{"formula": "La2RhIrAs2O2", "sg": "P-4m2", "xc": "r²SCAN", "interband ε2 averaged over 800–2500 nm": 6.1}
{"formula": "Zn₈Co₄Mg", "sg": "I4/mmm", "xc": "r²SCAN", "atomic volume [Å³/atom]": 13.6}
{"formula": "K2Ga2O2TeS", "sg": "Pmm2", "case": "1 + 1 superlattice", "xc": "SevenNet-0 (machine-learned potential)", "atomic volume [Å³/atom]": 23.6}
{"formula": "MgHg", "sg": "Pm-3m", "xc": "r2SCAN+rVV10", "density ρ [g/cm^3]": 9.25, "cohesive energy per atom [eV atom⁻¹]": 1.52, "Fermi-level density of states [per eV per atom]": 0.306}
{"formula": "Ti₂PaNa₂S₆", "sg": "C2/m", "xc": "r²SCAN", "ωp [eV]": 0.48, "vF,rms [×10⁵ m/s]": 1.02, "product of resistivity and mean free path [×10⁻¹⁶ Ω m²]": 228, "lowest plasma frequency ωp [eV]": 0.03, "Drude plasma energy (maximum over directions) [eV]": 0.61, "ρ × λ (best axis) [×10⁻¹⁶ Ω m²]": 149}
{"formula": "Co5PdNi6", "sg": "Cmmm", "xc": "PBEsol+DMFT", "largest local d moment surviving at long times in the paramagnet [μ_B]": 1.277, "largest unscreened (instantaneous) d-shell local moment [μ_B]": 1.759, "mass enhancement factor": 2.834}
{"formula": "In₅ZrY₄", "sg": "P4/mmm", "xc": "r²SCAN", "electric field gradient Vzz at Zr [×10²¹ V/m²]": 4.44, "(Vxx − Vyy)/Vzz at the Zr site": 0.00, "absolute value of the nuclear quadrupole coupling constant of zirconium [MHz]": 18.9, "frequency of the uppermost Zr NQR line [MHz]": 5.67}
{"formula": "Hf₃CS₃", "sg": "I4₁32", "case": "(310) surface", "xc": "r²SCAN", "surface energy [J/m^2]": 0.90}
{"formula": "MgCaGe", "sg": "P6̄2m", "xc": "SOGGA11", "shear modulus (VRH average) [GPa]": 36.83, "E_Hill [GPa]": 85.17, "elastic stiffness coefficient c11 [GPa]": 94.09, "elastic stiffness coefficient c12 [GPa]": 16.17, "elastic stiffness coefficient c13 [GPa]": 16.65}
{"formula": "SnSi5C6", "sg": "P3m1", "xc": "PBEsol", "frequency of the lowest Γ-point optical mode (negative values denote imaginary frequencies) [cm^-1]": 92.13, "mean electronic dielectric constant ε∞": 7.631, "orientation-averaged phonon thermal conductivity at room temperature [W/m-K]": 143.9, "κL perpendicular to c at room temperature [W/m-K]": 190.0, "Tr(κL)/3 at room temperature with zero isotopic mass variance [W/m-K]": 178.6, "isotropically averaged refractive index n(λ → ∞)": 2.763}
{"formula": "RuGdO₄", "sg": "C2/c", "xc": "r²SCAN", "modulus of elasticity in shear [GPa]": 75.8, "E-modulus [GPa]": 197, "Poisson ratio": 0.30, "density ρ [g/cm^3]": 7.27, "bulk modulus −V(∂P/∂V) [GPa]": 160, "universal anisotropy index A^U": 0.22}
{"formula": "CoIn2Ga6", "sg": "Fm-3m", "xc": "r²SCAN", "density ρ [g/cm^3]": 7.02, "E_hull (compound itself excluded from the hull) [meV/atom]": 153, "cohesive energy per atom [eV atom⁻¹]": 2.87, "Fermi-level density of states [per eV per atom]": 0.28}
{"formula": "TaInMg₂O₆", "sg": "R3", "case": "T = 300 K", "xc": "r²SCAN", "ω at 50% κph accumulation (100 nm grains) [cm^-1]": 85, "ω at 90% κph accumulation (100 nm grains) [cm^-1]": 163}
{"formula": "Cr₃Na₃GeSe₈", "sg": "R3̄m", "xc": "r2SCAN shifted to the HSE06 gap", "calculated onset–gap separation (E_onset − E_gap) [eV]": 0.08, "energy at which direct absorption first reaches 10 per micrometre [eV]": 2.16, "α_direct at λ = 589 nm [per μm]": 6.9, "η_max of an ideal 0.5 μm thick solar cell (direct transitions only) [%]": 17.0}
{"formula": "LaCaPS", "sg": "R3m", "xc": "r2SCAN+rVV10", "formation energy relative to the convex hull [meV/atom]": 77, "cohesive energy per atom [eV atom⁻¹]": 5.34, "density ρ [g/cm^3]": 3.91}
{"formula": "CuSb₃P₆O₂₄", "sg": "R3", "xc": "r²SCAN", "modulus of elasticity in shear [GPa]": 50.4, "E-modulus [GPa]": 123, "Poisson ratio": 0.22, "density ρ [g/cm^3]": 3.80, "bulk modulus −V(∂P/∂V) [GPa]": 73.5, "universal anisotropy index A^U": 0.40}
{"formula": "Mo3MnGa2C2", "sg": "P3m1", "xc": "r²SCAN", "magnetization [T]": 0.25, "P(EF) [%]": -7}
{"formula": "CrLiCs₂S₄", "sg": "Fddd", "xc": "r2SCAN+rVV10", "minimum chromium–sulfur bond distance d_min [angstrom]": 2.12, "minimum lithium–sulfur bond distance d_min [angstrom]": 2.36, "minimum cesium–sulfur bond distance d_min [angstrom]": 3.48}
{"formula": "Y3Ir2Pd", "sg": "Cmmm", "xc": "r²SCAN", "real part of the dielectric function at 633 nm": -6.8, "optical dielectric constant (imaginary part, 633 nm)": 11}
{"formula": "Rb2MoS4", "sg": "Pnma", "xc": "r2SCAN+rVV10", "rms vibrational amplitude of rubidium along a single axis at T = 0 K [angstrom]": 0.057, "rms vibrational amplitude of molybdenum along a single axis at T = 0 K [angstrom]": 0.042, "rms vibrational amplitude of sulfur along a single axis at T = 0 K [angstrom]": 0.066}
{"formula": "In₃Pt₂TiSc₂", "sg": "Amm2", "xc": "r²SCAN", "Sc 3d orbital occupancy per atom": 1.9, "centre of gravity of the occupied Sc 3d states with respect to the Fermi energy [eV]": -2.40, "Ti 3d orbital occupancy per atom": 2.8, "centre of gravity of the occupied Ti 3d states with respect to the Fermi energy [eV]": -2.06, "Pt 5d orbital occupancy per atom": 8.9, "centre of gravity of the occupied Pt 5d states with respect to the Fermi energy [eV]": -3.92}
{"formula": "RuLaSr₂O₆", "sg": "P1̄", "xc": "MS-B86bl", "remark": "not the ground state", "net magnetization [Bohr magnetons per atom]": 0.30}
{"formula": "MgLiB₁₅C₃N₁₂", "sg": "P3̄", "xc": "r²SCAN", "calculated band-gap energy [eV]": 1.20}
{"formula": "SnSe2 on GaTe", "xc": "r2SCAN+rVV10 with HSE06 band edges", "conduction band offset ΔEc (positive if lower in the bottom layer) [eV]": -1.422}
{"formula": "Ti2Ge", "sg": "P4/nmm", "xc": "LDA", "average DOS within approximately ±0.4 eV of the Fermi level [states/eV per atom]": 0.915}
{"formula": "Zn6Ga8Sn", "sg": "R-3", "xc": "r²SCAN", "Fermi-level density of states g(EF) in the presence of SOC [per eV per atom]": 0.30}
{"formula": "W₃Te₂Se₄", "sg": "P6̄m2", "xc": "r2SCAN+rVV10", "minimum tungsten–selenium bond distance d_min [angstrom]": 2.55, "minimum tungsten–tellurium bond distance d_min [angstrom]": 2.70}
{"formula": "Zn₃Hg₄Te₇", "sg": "R3m", "case": "R3m-type order, 14% pairs of dissimilar atoms", "xc": "r²SCAN", "density ρ [g/cm^3]": 6.904, "nearest-neighbor distance averaged over all atoms [angstrom]": 2.736, "a-axis length [angstrom]": 4.503, "c-axis lattice parameter [angstrom]": 77.72}
{"formula": "Au₃K₃Sb₂", "sg": "R3̄m", "case": "Au antisite on the K site (AuK), 6c site (0, 0, 0.42), most favorable growth conditions for this defect", "xc": "r2SCAN+rVV10 with HSE06 band edges", "remark": "From another starting structure this defect rearranged the whole cell, so a lower form exists, its energies are upper limits, and its levels may be wrong", "E_f(q = +2, EF = E_VBM) [eV]": 0.90, "E_f(q = 0, EF = E_VBM) [eV]": 0.84, "E_f(q = -1, EF = E_VBM) [eV]": 2.42, "E_f(q = -2, EF = E_VBM) [eV]": 3.76}
{"formula": "orthorhombic CaGe₂O₅", "case": "(201) surface", "xc": "r²SCAN", "surface IP [eV]": 6.95}
{"formula": "PdAu", "sg": "P2/m", "xc": "r²SCAN", "ωp [eV]": 5.68, "vF,rms [×10⁵ m/s]": 5.73, "product of resistivity and mean free path [×10⁻¹⁶ Ω m²]": 10.9, "lowest plasma frequency ωp [eV]": 5.00, "Drude plasma energy (maximum over directions) [eV]": 6.50, "ρ × λ (best axis) [×10⁻¹⁶ Ω m²]": 7.27}
{"formula": "HgMgNa₂F₆", "sg": "R3", "case": "-1% axial strain in the [11̄00] direction", "xc": "PBEsol", "frequency of the lowest Γ-point optical mode (negative values denote imaginary frequencies) [cm^-1]": 103.6, "mean electronic dielectric constant ε∞": 2.355, "isotropically averaged refractive index n(λ → ∞)": 1.535}